Task: estimate the MACE-MPA-0 (machine-learned potential) result for BaAu4Se3 [Cmcm, no. 63].
Answer: unit cell volume 790.1 Å³ and number of atoms in the cell 32

Task: estimate the GGA-PBEsol result for In3Te2 [R-3m, no. 166].
Answer: cell volume (hexagonal axes) 445.1 Å³, number of atoms in the cell 15 and volume per atom 29.68 Å³